Calculated properties

At the PBEsol, harmonic, at constant volume level, OsSeTe (space group No. 198) (element: Te) shows an isochoric heat capacity at T = 298 K from harmonic lattice dynamics (DFT-PBEsol) of 70.2 J/(mol K). At the r2SCAN+rVV10, quasi-harmonic to first order, at constant pressure, with the electrons' part, if any level, Ba$_{2}$S$_{5}$Se$_{3}$Ta$_{4}$ (space group No. 6) shows a r2SCAN isobaric heat capacity at 300 K of 319 J/(mol K). At the r²SCAN level, HfRhPdZn (space group F-43m) shows an E$_{hull}$ of 51 meV/atom, an atomization energy per atom of 5.09 eV atom⁻¹, a DOS at E$_{F}$ of 0.56 per eV per atom, a Sommerfeld parameter γ from the bare DOS at E$_{F}$ of 5.28 mJ/(mol K²), a D$_{calc}$ of 12.08 g/cc and a heat of formation with spin-orbit effects included of -0.752 eV atom⁻¹. According to r2SCAN+rVV10, BSiON glass (19.8 at.% B, 19.8 at.% Si, 42.2 at.% O and 18.1 at.% N) (remark: a learned potential made the glass; the cells have voids) has a phonon entropy at 300 K of 1.41 k_B per atom and a ZPE of 120 meV/atom. At the PBEsol+DMFT level, MgNi$_{2}$Te$_{3}$ (space group No. 182) (+0.8% (0001) biaxial strain) shows a γ of 12.228 mJ/(mol K²). According to r²SCAN, CrPd$_{12}$Zn$_{3}$ (space group No. 123) has an E$_{hull}$ of 32 meV/atom, an atomization energy per atom of 3.85 eV atom⁻¹, a DOS at E$_{F}$ of 1.03 per eV per atom, a Sommerfeld parameter γ from the bare DOS at E$_{F}$ of 38.7 mJ/(mol K²) and a D$_{calc}$ of 10.86 g/cc. At the r²SCAN level, Hf$_{3}$N$_{8}$TaTi$_{4}$ (space group No. 166) shows an E$_{hull}$ of 72 meV/atom, an atomization energy per atom of 7.04 eV atom⁻¹, a DOS at E$_{F}$ of 0.39 per eV per atom, a Sommerfeld parameter γ from the bare DOS at E$_{F}$ of 14.7 mJ/(mol K²), a D$_{calc}$ of 10.12 g/cc and a heat of formation with spin-orbit effects included of -1.786 eV atom⁻¹. According to r²SCAN, Mg$_{2}$O$_{7}$PV (space group No. 8) has a phonon entropy at 50 K of 8 J/(mol K), a phonon entropy at 100 K of 37 J/(mol K), a phonon entropy at 200 K of 110 J/(mol K), a phonon entropy at 298 K of 176 J/(mol K), a phonon entropy at 600 K of 328 J/(mol K) and a phonon entropy at 1000 K of 456 J/(mol K). At the r2SCAN+rVV10 level, GaSe$_{2}$Tl (space group No. 140) shows a phonon entropy at 50 K of 42.0 J/(mol K), a phonon entropy at 100 K of 85.6 J/(mol K), a phonon entropy at 200 K of 144.4 J/(mol K), a phonon entropy at 298 K of 182.0 J/(mol K), a phonon entropy at 600 K of 250.0 J/(mol K) and a phonon entropy at 1000 K of 300.8 J/(mol K). As measured, FeNi (tetrataenite, P4/mmm) has a density of 8.28 g/cm³. At the r²SCAN level, FeNi (space group No. 12) shows an E$_{hull}$ of 46 meV/atom, an atomization energy per atom of 4.72 eV atom⁻¹, a DOS at E$_{F}$ of 0.74 per eV per atom, a Sommerfeld parameter γ from the bare DOS at E$_{F}$ of 3.50 mJ/(mol K²) and a D$_{calc}$ of 8.46 g/cc. According to r²SCAN, edgarbaileyite (Hg$_{6}$O$_{7}$Si$_{2}$) has a C$_{V}$ at 50 K of 120 J/(mol K), a C$_{V}$ at 100 K of 182 J/(mol K), a C$_{V}$ at 200 K of 252 J/(mol K), a C$_{V}$ at 298 K of 292 J/(mol K), a C$_{V}$ at 600 K of 345 J/(mol K) and a C$_{V}$ at 1000 K of 363 J/(mol K). In experiments on O2Ti (I41/amd), the linear thermal expansion coefficient is 10.2 10⁻⁶/K (anatase, polycrystal), the heat capacity is 55.3 J/(mol K) (anatase, 298.15 K) and the standard entropy is 50 J/(mol K) (anatase, 298.15 K). In experiments on O2Ti (rutile, P42/mnm), the Grüneisen parameter is 1.28. At the r²SCAN level, anatase O$_{2}$Ti shows an average linear thermal expansion coefficient at 300 K of 4.674 10⁻⁶/K, a thermodynamic Grüneisen parameter γ$_{th}$ at 300 K of 0.991, a constant-pressure heat capacity (Cp) at 300 K of 55.38 J/(mol K) and an entropy at 298.15 K of 49.44 J/(mol K). According to PBEsol+DMFT at 600 K with a fixed double counting, Ti2AsH (space group Cmcm) has a magnetic-ion contribution to the states at the poorer edge of the DMFT gap (0 if there is no gap or a wide band sets it) of 0.00 % and an electronic heat capacity coefficient by DMFT of 3.72 mJ/(mol K²). At the PBEsol+DMFT level, IrMoTaV (space group No. 216) shows a γ of 10.096 mJ/(mol K²). At the r²SCAN level, Au$_{4}$Si$_{4}$Y$_{3}$ (space group No. 71) shows an E$_{hull}$ of 0.0 meV/atom, an atomization energy per atom of 4.86 eV atom⁻¹, a DOS at E$_{F}$ of 0.31 per eV per atom, a Sommerfeld parameter γ from the bare DOS at E$_{F}$ of 8.0 mJ/(mol K²), a D$_{calc}$ of 8.96 g/cc and a heat of formation with spin-orbit effects included of -0.825 eV atom⁻¹. According to r²SCAN, GaO$_{6}$Sr$_{2}$Tc (space group No. 225) has an E$_{hull}$ of 10 meV/atom, an atomization energy per atom of 5.42 eV atom⁻¹, a DOS at E$_{F}$ of 0.30 per eV per atom, a Sommerfeld parameter γ from the bare DOS at E$_{F}$ of 7.1 mJ/(mol K²) and a D$_{calc}$ of 6.10 g/cc. According to r2SCAN+rVV10, Cs2RbSnSb2 (space group Ibam) has an E$_{hull}$ of 75 meV/atom, an atomization energy per atom of 2.40 eV atom⁻¹, a DOS at E$_{F}$ of 0.36 per eV per atom, a Sommerfeld parameter γ from the bare DOS at E$_{F}$ of 5.10 mJ/(mol K²), a D$_{calc}$ of 4.42 g/cc and a heat of formation with spin-orbit effects included of -0.499 eV atom⁻¹. At the PBEsol+DMFT level, C$_{3}$Ta$_{2}$Ti (space group No. 71) (lattice fixed to that of HfTa$_{2}$C$_{3}$) shows a γ of 4.794 mJ/(mol K²). According to r²SCAN, Au$_{4}$Ca$_{2}$Ga$_{3}$Sc (space group No. 115) has an E$_{hull}$ of 99 meV/atom, an atomization energy per atom of 3.70 eV atom⁻¹, a DOS at E$_{F}$ of 0.51 per eV per atom, a Sommerfeld parameter γ from the bare DOS at E$_{F}$ of 12.0 mJ/(mol K²), a D$_{calc}$ of 8.87 g/cc and a heat of formation with spin-orbit effects included of -0.680 eV atom⁻¹. According to r2SCAN+rVV10, AlP$_{3}$Sr$_{3}$ (space group No. 64) has a phonon entropy at 50 K of 23.8 J/(mol K), a phonon entropy at 100 K of 76.3 J/(mol K), a phonon entropy at 200 K of 164.5 J/(mol K), a phonon entropy at 298 K of 226.1 J/(mol K), a phonon entropy at 600 K of 342.3 J/(mol K) and a phonon entropy at 1000 K of 430.5 J/(mol K). According to PBEsol+DMFT, Ti$_{8}$W (space group No. 139) has a γ of 50.895 mJ/(mol K²). According to PBEsol+DMFT, the (010) surface of BaFeN3 (space group C2/m) (6.6 Å film) has a γ of 12.620 mJ/(mol K²). At the r²SCAN level, Ag$_{2}$CdF$_{8}$Pb (space group No. 119) shows an E$_{hull}$ of 58 meV/atom, an atomization energy per atom of 3.27 eV atom⁻¹, a DOS at E$_{F}$ of 0.19 per eV per atom, a Sommerfeld parameter γ from the bare DOS at E$_{F}$ of 5.5 mJ/(mol K²), a D$_{calc}$ of 6.89 g/cc and a heat of formation with spin-orbit effects included of -1.852 eV atom⁻¹. At the r2SCAN+rVV10 level, Sr4GeTe5 (space group I4) shows a phonon entropy at 50 K of 89 J/(mol K), a phonon entropy at 100 K of 213 J/(mol K), a phonon entropy at 200 K of 371 J/(mol K), a phonon entropy at 298 K of 467 J/(mol K), a phonon entropy at 600 K of 640 J/(mol K) and a phonon entropy at 1000 K of 767 J/(mol K). According to r²SCAN, CrIr$_{2}$V (space group No. 123) has an E$_{hull}$ of 18 meV/atom, an atomization energy per atom of 6.01 eV atom⁻¹, a DOS at E$_{F}$ of 0.62 per eV per atom, a Sommerfeld parameter γ from the bare DOS at E$_{F}$ of 5.80 mJ/(mol K²), a D$_{calc}$ of 14.86 g/cc and a heat of formation with spin-orbit effects included of -0.410 eV atom⁻¹. At the PBEsol+DMFT level, the (100) surface of CaPdBi (space group Pnma) (3.7 Å film) shows a γ of 3.534 mJ/(mol K²). At the PBEsol+DMFT level, CaNi2AlGa (space group I-4m2) shows a γ of 7.760 mJ/(mol K²). According to PBEsol+DMFT, a (100) film of ZrCoPt2 (about 8 Å thick ({110} on the underlying tetragonal axes), with Ni for the outermost Co) has a γ of 12.364 mJ/(mol K²). At the PBEsol+DMFT level, Sr2NiP (space group Amm2) shows a γ of 10.080 mJ/(mol K²). At the r²SCAN level, antiperovskite Mn3NiN (space group Pm-3m) shows an E$_{hull}$ of 53 meV/atom, an atomization energy per atom of 4.19 eV atom⁻¹, a DOS at E$_{F}$ of 0.56 per eV per atom, a Sommerfeld parameter γ from the bare DOS at E$_{F}$ of 6.55 mJ/(mol K²) and a D$_{calc}$ of 6.75 g/cc. According to r2SCAN+U, perovskite O$_{3}$RbU has a C$_{V}$ at 50 K of 25.5 J/(mol K), a C$_{V}$ at 100 K of 61.5 J/(mol K), a C$_{V}$ at 200 K of 96.0 J/(mol K), a C$_{V}$ at 298 K of 109.0 J/(mol K), a C$_{V}$ at 600 K of 120.0 J/(mol K) and a C$_{V}$ at 1000 K of 123.0 J/(mol K). According to r²SCAN, Ba2Pd6SnSi (space group C2/m) has an E$_{hull}$ of 29 meV/atom, an atomization energy per atom of 4.34 eV atom⁻¹, a DOS at E$_{F}$ of 0.41 per eV per atom, a Sommerfeld parameter γ from the bare DOS at E$_{F}$ of 9.8 mJ/(mol K²), a D$_{calc}$ of 7.80 g/cc and a heat of formation with spin-orbit effects included of -0.673 eV atom⁻¹.